First-principles data

## tetragonal Ba₂CoMnO₆ (No. 123)
SevenNet-0 (machine-learned potential) results
unit cell volume (Z = 1): 128.4 Å³

## rock-salt ClCs (No. 225)
PBE results
unit cell volume (Z = 4): 347.1 Å³

## Co4PdCu (P-6)
EAM (force field) results
unit-cell volume: 71.52 Å³
number of atoms in the cell: 6

## orthorhombic As₆Ca₅Sn₂ (No. 55)
r2SCAN+rVV10 results
unit cell volume: 660.9 Å³
number of formula units Z: 2
volume per atom: 25.42 Å³

## hexagonal AsPTa₂ (No. 187)
r2SCAN results
unit cell volume: 66.19 Å³
number of formula units Z: 1

## NiAs-type CrSb (No. 194)
MACE-MPA-0 (machine-learned potential) results
unit cell volume (Z = 2): 84.92 Å³

## Ir3CuAl3 (Cm)
PBEsol results
conventional cell volume: 195.0 Å³
number of formula units Z: 2

## EuGeN2 (P3m1)
PBEsol results
volume of the conventional unit cell: 61.45 Å³
number of atoms in the cell: 4
volume per atom: 15.36 Å³